We ran r2SCAN on MgCu2S2 (space group P-3m1) and found that its magnitude of the Mg quadrupole coupling constant is 0.740 MHz, its highest-frequency Mg NQR line is 0.222 MHz, its main component V_zz of the EFG tensor at S is 1.77 ×10²¹ V/m², its asymmetry parameter of the electric field gradient at S is 0.00, its magnitude of the S quadrupole coupling constant is 2.97 MHz and its highest-frequency S NQR line is 1.48 MHz.

We ran r2SCAN on GaZnBa (space group Cmce) and found that its magnitude of the Zn quadrupole coupling constant is 13.8 MHz, its highest-frequency Zn NQR line is 3.83 MHz, its main component V_zz of the EFG tensor at Ga is -1.74 ×10²¹ V/m², its asymmetry parameter of the electric field gradient at Ga is 0.04, its magnitude of the Ga quadrupole coupling constant is 7.21 MHz and its highest-frequency Ga NQR line is 3.60 MHz.

When NaSbSe2 (space group C2/c) is calculated with r²SCAN+rVV10, the magnitude of the Sb quadrupole coupling constant is 229 MHz, the highest-frequency Sb NQR line is 62.0 MHz, the main component V_zz of the EFG tensor at Se is 26.4 ×10²¹ V/m² and the asymmetry parameter of the electric field gradient at Se is 0.92.

When RuCs2Te3O12 (space group R-3m) is calculated with r2SCAN, the magnitude of the Ru quadrupole coupling constant is 171 MHz, the highest-frequency Ru NQR line is 51.3 MHz, the main component V_zz of the EFG tensor at Te is -16.9 ×10²¹ V/m² and the asymmetry parameter of the electric field gradient at Te is 0.20.

When CoBa2F6 (space group Cmce) is calculated with r²SCAN+U, the magnitude of the Co quadrupole coupling constant is 94.4 MHz and the highest-frequency Co NQR line is 18.5 MHz.

We ran r2SCAN on Sr2Pd15Bi2 (space group R-3m) and found that its magnitude of the Bi quadrupole coupling constant is 49.8 MHz and its highest-frequency Bi NQR line is 8.30 MHz.

When LiB (space group P63/mmc) is calculated with r2SCAN, the magnitude of the B quadrupole coupling constant is 2.54 MHz and the highest-frequency B NQR line is 1.27 MHz.